First-principles data

Li2TeS3 (P21/c) was studied in DFT-r2SCAN, where its E_above_hull equals 0.0 meV/atom, its cohesive energy of the solid equals 3.18 eV per atom, its density ρ equals 3.19 g/cc and its formation enthalpy with spin-orbit coupling equals -0.792 eV per atom.
Within r2SCAN+rVV10, Pm-3m ZrIr3(100) on C2/m Al2O3(100) (remark: this method failed a lab check: work of separation) is found to have a work of separation W_sep of 1.54 J/m².
BiS₆Y₃ (P2₁/m) was studied in DFT-r2SCAN, where its density ρ equals 4.62 g/cc, its E_hull (compound itself excluded from the hull) equals 24 meV/atom and its cohesive energy of the solid equals 5.13 eV per atom.
Within DFT-r2SCAN, CuIrZr₄ (P4/mmm) is found to have a net magnetic moment μ of 0.01 μB per atom.
ordered Ba₀.₅Ca₀.₅AuAg (P3̄m1) (under 8 GPa) was studied in DFT-r2SCAN, where its electronic density of states near the Fermi level (within about 0.2 eV) equals 0.298 states/eV per atom.
the BiHf₂InPd₂(110) surface (I4̄2d) (outermost layer BiHf2InPd2, subsurface BiHf2InPd2) was studied in DFT-r2SCAN, where its surface relaxation Δz of the outer Pd atoms (relative to the slab center, outward positive) equals -0.11 Å, its surface relaxation Δz of the outer Hf atoms (relative to the slab center, outward positive) equals -0.15 Å, its surface relaxation Δz of the outer In atoms (relative to the slab center, outward positive) equals 0.09 Å and its surface relaxation Δz of the outer Bi atoms (relative to the slab center, outward positive) equals 0.28 Å.
Within DFT-r2SCAN, PdSnSb (P21/c) is found to have a B0 of 89 GPa.
Al₂GaPt₈ (Immm) was studied in DFT-r2SCAN, where its Al quadrupolar coupling constant CQ (absolute value) equals 1.36 MHz and its maximum aluminum nuclear quadrupole resonance (NQR) frequency equals 0.385 MHz.
BaCuP (P63/mmc) was studied in DFT-r2SCAN, where its D(EF) equals 0.11 per eV per atom.
The point defect Sn_{In} in ordered In₀.₂₅Ga₀.₇₅N (P3m1) (atomic chemical potentials pinned by the products of host decomposition) was studied in r2SCAN with HSE06 band edges, where its formation energy for EF in the middle of the band gap equals -0.46 eV.
B₁₂Cs₂H₁₂ (Fm3̄) was studied in r2SCAN shifted to the HSE06 gap, where its direct absorption onset at α = 10 μm⁻¹ equals 7.33 eV, its direct absorption coefficient at 589 nm equals 0.00 per μm and its maximum theoretical PV efficiency for a 0.5-micrometer-thick absorber (direct absorption only) equals 0.0 %.
Within DFT-r2SCAN, rock-salt AmS is found to have a heat of formation of -2.26 eV per atom.
LaZnGe (P63/mmc) (on the lattice of CaZnGe) was studied in DFT-HSE06, where its C33 equals 100.5 GPa, its C44 equals 70.75 GPa, its ν_VRH equals 0.232, its speed of sound (longitudinal, polycrystalline) equals 4.912 km/s, its shear sound speed (polycrystalline) equals 2.900 km/s and its θD^el equals 341.2 K.
Within DFT-r2SCAN, Na8BaSr3 (P3m1) is found to have a lightness in the CIE L*a*b* color space of 93, a CIE a* of -1, a CIELAB b* of 5 and a CIELAB chroma C* of 5.
GeSb₂Zr₆ (P6̄2m) was studied in DFT-PBEsol, where its C33 equals 186.4 GPa, its C44 equals 70.23 GPa, its ν_VRH equals 0.286, its speed of sound (longitudinal, polycrystalline) equals 5.286 km/s, its shear sound speed (polycrystalline) equals 2.893 km/s and its θD^el equals 346.7 K.
AgF₁₂Fr₂Ga₃ (R3̄m) was studied in DFT-r2SCAN, where its heat of formation equals -2.80 eV per atom.
Within DFT-PBEsol, the neutral point defect Geᵢ in Ge₃Se₄TeY₈ (R3̄m) (32-atom host supercell, chemical potentials taken from the elemental phases) is found to have a defect formation enthalpy ΔHf of 2.65 eV.
Within DFT-r2SCAN, CuInMg₂ (P6₃/mmc) is found to have a lightness in the CIE L*a*b* color space of 89, a CIE a* of -3, a CIELAB b* of -3 and a CIELAB chroma C* of 4.
The point defect Teᵢ in ordered Hg₀.₂₅Zn₀.₇₅Te (Pmn2₁) was studied in DFT-HSE06, where its transition level ε(+/2+) measured from the VBM equals 0.10 eV, its transition level ε(+/2+) measured down from the CBM equals 1.55 eV, its transition level ε(0/+) measured from the VBM equals 0.37 eV and its transition level ε(0/+) measured down from the CBM equals 1.27 eV.
Within DFT-HSE06, Mg₃N₆UY₂ (C2/m) is found to have a calculated direct band gap of 2.65 eV, a calculated electronic band gap Eg with SOC included of 2.51 eV and a calculated direct gap Eg,dir with spin-orbit coupling included of 2.51 eV.
Within DFT-r2SCAN, Ir₃Mn (Pmmm) is found to have an electronic density of states N(EF) with SO coupling of 0.73 per eV per atom and a binding energy per atom relative to free atoms (SOC included) of 5.81 eV per atom.
MoNbW (C2/m) (under 16 GPa) was studied in MACE-MPA-0 (machine-learned potential), where its mean atomic volume equals 15.8 Å^3/atom.
AlNb₆Ru₂ (C2/m) was studied in DFT-r2SCAN, where its D(EF) equals 0.55 per eV per atom.
Within r2SCAN+rVV10, a film of P4/nmm Ba₂OTe(001) on F4̄3m GaAs(100) is found to have a work of separation W_sep of 0.504 J/m², a minimum distance across the interface d_min of 2.68 Å and an interface dipole (ID) of -1.34 eV.
La2RhZn5 (Cmcm) was studied in DFT-r2SCAN, where its calculated energy band gap equals 0.00 eV.
Na2Tl(CO3)(PO4) (P21/m) was studied in DFT-r2SCAN, where its E_above_hull equals 17 meV/atom, its cohesive energy of the solid equals 4.78 eV per atom, its density ρ equals 4.11 g/cc and its formation enthalpy with spin-orbit coupling equals -1.844 eV per atom.
Within HSE06 + spin-orbit coupling, ordered Zr₀.₅Ti₀.₅Se₂ (P2/m) is found to have an effective mass of electrons of 0.59 m0.
Within r2SCAN+rVV10, a film of P6₃mc MoN(101̄0) on P6̄m2 WC(101̄0) is found to have a work of separation W_sep of 4.13 J/m² and a minimum distance across the interface d_min of 2.03 Å.
Within DFT-r2SCAN, Ba₃O₉Pt₂Zr (P6₃/mmc) is found to have a per-atom electron population of the occupied Ba(5p) states of 5.9, a band center ε_5p − E_VBM of occupied Ba states of -11.65 eV, a per-atom electron population of the occupied Pt(5d) states of 7.6, a band center ε_5d − E_VBM of occupied Pt states of -3.97 eV, a per-atom electron population of the occupied Zr(4d) states of 1.9 and a band center ε_4d − E_VBM of occupied Zr states of -3.96 eV.
Within PET-MAD-S 1.6 (machine-learned potential), the CrV(010) surface (Cmmm) (6.2-Å-thick slab) is found to have an E_surf of 3.20 J/m².
a film of Fm3̄m Cu(100) on Fd3̄m Y₂Ti₂O₇(100) was studied in r2SCAN+rVV10 (remark: this method failed a lab check: work of separation), where its work of separation W_sep equals 0.872 J/m².
a P4/mmm MnAl(201)/F4̄3m InSb(110) stack was studied in r2SCAN+rVV10 with HSE06 band edges (remark: this method failed a lab check: a barrier's change between two metals on one substrate), where its Schottky barrier to the conduction band equals -0.272 eV and its Schottky barrier to the valence band equals 0.360 eV.